First-principles data

Within r2SCAN meta-GGA, RhIrIn<sub>2</sub> (#123) is found to have a cell volume of 66.44 Å³ and a number of formula units Z of 1.

Rb<sub>2</sub>Te<sub>5</sub> (#12) was studied in PET-OMAD-S (machine-learned potential), where its cell volume V equals 524.0 Å³ and its number of atoms in the cell equals 14.

Within MS2, LiTaRuGe (F-43m) is found to have a unit cell volume of 222.0 Å³ and a number of atoms in the cell of 16.

Within r2SCAN meta-GGA, RuIr2ZnGa2Ge2 (Pnna) is found to have a volume of the conventional unit cell of 480.6 Å³ and a number of formula units Z of 4.

Within PET-OMat-S (machine-learned potential), SrAu<sub>2</sub>O<sub>4</sub> (#88) is found to have a cell volume V (28 atoms) of 408.2 Å³ and a volume per atom of 14.58 Å³.

Within HSE06 hybrid DFT, Bi<sub>2</sub>MoO<sub>6</sub> (#41) is found to have a conventional cell volume of 1032 Å³ and a number of atoms in the cell of 72.

MgSnTe<sub>2</sub> (#166) was studied in r2SCAN meta-GGA, where its unit cell volume (hexagonal axes) equals 355.5 Å³ and its number of formula units Z equals 3.

Within r2SCAN+rVV10, Fe3VS4 (P63mc) is found to have a unit cell volume of 236.0 Å³ and a number of atoms in the cell of 16.